DFT results

| Formula | Symmetry | Theory | Remark | Result |
|---|---|---|---|---|
| HfZr2TiN2 | Amm2 | r2SCAN | - | density of states within about 0.2 eV of the Fermi level 0.453 states/eV per atom |
| Fe<sub>4</sub>Pd<sub>4</sub>Ni<sub>5</sub> | I4/m | EAM (force field) | without LO-TO splitting | top optical phonon 256 cm⁻¹ |
| diamond (111) covered by Zr<sub>2</sub>Cu | - | r2SCAN | - | interface energy 2.17 J/m² |
| HfZrRh<sub>2</sub>Cu<sub>2</sub>In<sub>2</sub> | P-4m2 | r2SCAN | - | states at Fermi level with spin-orbit coupling 0.60 per eV per atom |